Crystal & Space group & Theory & Remark & Result \\
\hline
PtTe2 & P-3m1 & r2SCAN+rVV10 & - & magnetic moment 0.00 μB per formula unit \\
Ba2Cu3O4Cl2 & I4/mmm & revPBE & - & net magnetic moment 0.74 μB/formula unit \\
Sc$_2$ZrAs$_2$Se$_2$ & P2$_1$/c & r2SCAN+rVV10 & - & total magnetic moment 0.00 μB/formula unit \\
ThPa$_3$O$_8$ & R$\bar{3}$m & r2SCAN & - & net moment per formula unit 3.0 μB \\
Sr$_2$OCl$_2$ & Ibam & r2SCAN & - & magnetic moment 0.00 μB per formula unit \\
TlPaO$_3$ & Fd$\bar{3}$m & r2SCAN & - & net moment m per formula unit 0.00 μ_B \\
Co$_3$NiPt$_{12}$ & P4/mmm & r2SCAN & - & magnetic moment per formula unit 10.82 μB \\
Co$_3$Si & P6$_3$/mmc & r2SCAN & - & total spin moment 3.95 μB/formula unit \\
C2H6SBr2 & P21/m & r2SCAN+D4 & - & net magnetic moment 0.00 μB per formula unit \\
DyCuSb2 & P4/nmm & rMS-RPBEl & other calculations of this phase find no net moment & net magnetic moment 4.67 μB per formula unit \\
BaGaHfN3 & Cmcm, orthorhombic & r2SCAN & - & net magnetic moment 0.00 μB per formula unit \\
LiVO(PO$_4$) (LVOP) & P$\bar{1}$ & r2SCAN+U & - & net moment per formula unit 0.00 μB \\
SrCa2UN4 & Fmm2 & r2SCAN & - & magnetic moment 0.00 μB per formula unit \\
SrMg2Sb2 & P-3m1 & r2SCAN+rVV10 & - & total spin moment per formula unit 0.00 μB \\
Cu$_3$TaTe$_2$Se$_2$ & Cmm2 & r2SCAN+rVV10 & - & magnetic moment 0.00 μB per formula unit \\
Ce$_2$GdMn$_6$Si$_6$ & Fmmm & optPBE-vdW & another spin order may be lower & total spin moment 17.73 μB/formula unit \\
Ca2CoO4 & Pnma & r2SCAN & - & total magnetic moment 0.00 μB/formula unit \\
MgBeAs$_2$ & C2/m & r2SCAN & - & total magnetic moment 0.00 μB per formula unit \\
LaFeO$_3$ (lanthanum iron oxide) & Imma & PBEsol+SOC & other calculations of this phase find no net moment & total spin moment 2.89 μB per formula unit \\
Ti$_2$Nb$_3$C & C2/m & r2SCAN & - & magnetic moment per formula unit 0.00 μB \\
half-Heusler MgNiSb & F-43m & r2SCAN+rVV10 & - & magnetic moment per formula unit 0.00 μB \\
Cd5Mn3Se4Te4 & R3m & r2SCAN & not the ground state & total spin moment per formula unit 15.00 μB \\
Sc2MnIr2Sn & P-3m1 & PBEsol+SOC & another spin order may be lower & magnetic moment per formula unit 3.87 μB \\
V$_2$TiO$_5$ & Cmcm & PBEsol & other calculations of this phase find no net moment & magnetic moment 4.0 μB per formula unit \\
Ti6Mn7H2 & C2/m & PBEsol & - & total spin moment per formula unit 0.00 μB \\
AgBiS$_2$ (silver bismuth sulphide) & P4/nmm & r2SCAN & - & net magnetic moment 0.00 μB per formula unit \\
Ca$_2$Cr$_2$O$_5$ & Ima2 & r2SCAN & - & magnetic moment 0.00 μB/formula unit \\
B82-Zr2Al & P63/mmc & r2SCAN & - & magnetic moment per formula unit 0.00 μB \\
Ca6As2Se3 & C2/m & r2SCAN & - & net magnetic moment 0.00 μB/formula unit \\
CaTh$_4$N$_4$ & I4/m & r2SCAN & - & magnetic moment per formula unit 0.00 μB \\
Nb$_4$O$_9$I$_2$ & Imm2 & r2SCAN+rVV10 & - & net magnetic moment 0.00 μB/formula unit \\
BaCr2Nb2O9 & Cmc21 & r2SCAN & another spin order may be lower & magnetic moment 6.01 μB/formula unit \\